First-principles data

When Ba7SiO4(BO3)3Br [P63mc] is calculated with DFT (r2SCAN), the shear modulus is 30.1 GPa, the Young's modulus is 79.1 GPa, the Poisson ratio is 0.31, the density is 5.30 g/cm³, the hydrostatic bulk modulus is 70.1 GPa and the universal anisotropy index is 0.17.
When Sr$_4$Pt$_3$Cu [Pmm2] is calculated with DFT (r2SCAN), the shear modulus is 24.1 GPa, the Young's modulus is 62.1 GPa, the Poisson ratio is 0.29, the density is 7.76 g/cm³, the hydrostatic bulk modulus is 48.9 GPa and the universal anisotropy index is 0.15.
When CaLa$_3$Ir [P-1] is calculated with DFT (r2SCAN), the shear modulus is 12.1 GPa, the Young's modulus is 30.4 GPa, the Poisson ratio is 0.25, the density is 5.89 g/cm³, the hydrostatic bulk modulus is 20.4 GPa and the universal anisotropy index is 0.77.
When CaGe(PO$_4$)$_2$ [C2/c] is calculated with r²SCAN+rVV10, the shear modulus is 65 GPa and the Young's modulus is 159 GPa.
When TaVSiO$_7$ [P2$_1$3] is calculated with DFT (r2SCAN), the shear modulus is 48 GPa and the Young's modulus is 126 GPa.
We ran r²SCAN+rVV10 on C$_7$H$_{13}$ClN$_2$O [P-1] and found that its shear modulus is 6.3 GPa, its Young's modulus is 16.4 GPa, its Poisson ratio is 0.30, its density is 1.38 g/cm³, its hydrostatic bulk modulus is 12.4 GPa and its universal anisotropy index is 3.0.
When La$_2$PdIn$_8$ [P4/mmm] is calculated with DFT (r2SCAN), the shear modulus is 32.0 GPa, the Young's modulus is 81.7 GPa, the Poisson ratio is 0.28, the density is 7.70 g/cm³, the hydrostatic bulk modulus is 61.4 GPa and the universal anisotropy index is 0.03.
When LaNi$_9$In$_2$ [P4/mbm] is calculated with DFT (r2SCAN), the shear modulus is 64.7 GPa, the Young's modulus is 169 GPa, the Poisson ratio is 0.31, the density is 8.99 g/cm³, the hydrostatic bulk modulus is 146 GPa and the universal anisotropy index is 0.14.
We ran DFT (r2SCAN) on ZrCu$_2$Zn$_{20}$ [Fd-3m] and found that its shear modulus is 47.0 GPa, its Young's modulus is 123 GPa, its Poisson ratio is 0.31, its density is 7.73 g/cm³, its hydrostatic bulk modulus is 105 GPa and its universal anisotropy index is 0.32.
When ErCu3O2(SeO3)2Cl [Pmmn, orthorhombic] is calculated with DFT (r2SCAN), the shear modulus is 36.0 GPa, the Young's modulus is 96.2 GPa, the Poisson ratio is 0.34, the density is 5.50 g/cm³, the hydrostatic bulk modulus is 97.0 GPa and the universal anisotropy index is 0.18.
We ran r²SCAN+U on Y$_2$MnFeO$_6$ [P2$_1$/c] and found that its shear modulus is 85 GPa and its Young's modulus is 220 GPa.
We ran r²SCAN+rVV10 on La4O4N [R-3m] and found that its shear modulus is 56 GPa and its Young's modulus is 146 GPa.
We ran DFT (r2SCAN) on scheelite-type lead tungstate and found that its shear modulus is 26.5 GPa, its Young's modulus is 71.1 GPa, its Poisson ratio is 0.34, its density is 8.36 g/cm³, its hydrostatic bulk modulus is 75.5 GPa and its universal anisotropy index is 0.77. In experiments on it, the density is 8.46 g/cm³ (given as specific gravity) and the bulk modulus is 67 GPa.
When La$_2$YMg$_3$Ir$_2$Pt [Amm2] is calculated with DFT (r2SCAN), the shear modulus is 33.1 GPa, the Young's modulus is 88.1 GPa, the Poisson ratio is 0.33, the density is 8.54 g/cm³, the hydrostatic bulk modulus is 85.5 GPa and the universal anisotropy index is 0.29.
When Sr$_5$Ga$_5$Si [P-6m2] is calculated with DFT (r2SCAN), the shear modulus is 23.3 GPa, the Young's modulus is 58.8 GPa, the Poisson ratio is 0.26, the density is 4.63 g/cm³, the hydrostatic bulk modulus is 41.0 GPa and the universal anisotropy index is 0.09.
When Cu$_3$Ag [P4/nmm] is calculated with DFT (r2SCAN), the shear modulus is 27.9 GPa, the Young's modulus is 78.6 GPa, the Poisson ratio is 0.41, the density is 9.58 g/cm³, the hydrostatic bulk modulus is 140 GPa and the universal anisotropy index is 26.